Computed values

MS0 run on Rh2Ir7 (P-31m) finished: volume of the conventional unit cell (Z = 1) = 123.4 Å³
PBE run on ferruccite (NaBF4) (Cmcm) finished: unit cell volume = 308.7 Å³, number of formula units Z = 4